Simulation summary

Crystal & Symmetry & Case & Functional & Result \\
\hline
CaFe$_2$Ti$_2$P$_6$O$_{24}$ & R3 & - & r²SCAN+U and HSE06 & ε$_∞$ 6.68; ε$_{ion}$ 14.2; optical index n 2.59; birefringence Δn 0.197; reflectivity below the band gap 0.196; electronic polarizability 68.5 Å³ per formula unit \\
Pt$_2$Pd$_6$Cr & P$\bar{1}$ & - & r2SCAN & maximum integrated spin magnetization within an atomic sphere 3.14 Bohr magnetons \\
Sn$_2$CdMgAs$_4$ & I$\bar{4}$ & antisite Mg on the Cd sublattice, at the chemical potential limit most favorable to the defect & r²SCAN+rVV10 with HSE06 band edges & formation energy (charge 0, Fermi level at VBM) -0.03 eV \\
Y$_4$O$_4$S$_3$ & Amm2 & evaluated at temperature T = 600 K & r2SCAN & median group velocity v$_g$ of the heat carriers in the most thermally resistive direction 2.4 km/s; median phonon lifetime (heat-carrying modes, minimum-κ direction) 8.6 ps \\